GeBPO5 (P2_12_12_1)
functional: r2SCAN+rVV10
heat of formation: -2.18 eV atom⁻¹

Rh4IrPt4 (I4/mmm)
functional: DFT-r2SCAN
heat of formation: 0.00 eV atom⁻¹

ordered Mg0.5Zn0.5Se2 (P2_1/c)
functional: r2SCAN+rVV10
heat of formation: -0.72 eV atom⁻¹

LaPt4GaAl2 (R-3m)
functional: DFT-r2SCAN
heat of formation: -1.05 eV atom⁻¹

Y2Mo4O15 (P21/c)
functional: HSEsol
heat of formation: -2.47 eV atom⁻¹

Ti6InSn (P21/m), 2 + 2 superlattice
functional: DFT (LDA)
remark: doubtful: it includes the strain energy of another functional's geometry
heat of formation: -0.24 eV atom⁻¹

NiPtO3 (R-3)
functional: RPA@r2SCAN
heat of formation: -0.76 eV atom⁻¹

MgAu2ZnGa (P3m1)
functional: PBEsol+D3(BJ)
remark: doubtful: it includes the strain energy of another functional's geometry
heat of formation: -0.33 eV atom⁻¹